{"formula": "Al4CN2O", "sg": "I-42m", "xc": "r2SCAN", "hole mass (in the ab plane) [m_e]": 1.5, "hole mass (along c) [m_e]": 0.67}
{"formula": "NaAcOCl2", "sg": "P4/nmm", "xc": "r2SCAN", "hole mass (in the ab plane) [m_e]": 1.5}
{"formula": "Br3ClCs2Pd", "sg": "Amm2", "xc": "r2SCAN+rVV10", "hole mass (along a) [m_e]": 4.3, "hole mass (along c) [m_e]": 18, "hole mass (along b) [m_e]": 20}
{"formula": "Tl3HgCd2F9", "sg": "P-3m1", "xc": "r2SCAN", "hole mass (in the ab plane) [m_e]": 1.1, "hole mass (along c) [m_e]": 1.1}
{"formula": "RbVCl3", "sg": "P63/mmc", "xc": "r2SCAN+U+rVV10", "hole mass (in the ab plane) [m_e]": 11, "hole mass (along c) [m_e]": 8.4}
{"formula": "As2CuO8Sr2", "sg": "C2/m", "xc": "r2SCAN", "hole mass (at 4° from a) [m_e]": 5.9, "hole mass (along b) [m_e]": 17, "hole mass (at 4° from the normal to the ab plane) [m_e]": 44}
{"formula": "EuFe4Cm3O12", "sg": "Pm", "xc": "r2SCAN+U", "hole mass (along b) [m_e]": 4.5, "hole mass (at 12° from the normal to the bc plane) [m_e]": 6.9, "hole mass (at 12° from c) [m_e]": 7.9}
{"formula": "MnS2Sc2Se2", "sg": "Cm", "xc": "r2SCAN", "hole mass (along b) [m_e]": 0.25, "hole mass (at 4° from c) [m_e]": 1.0, "hole mass (at 4° from the normal to the bc plane) [m_e]": 1.5}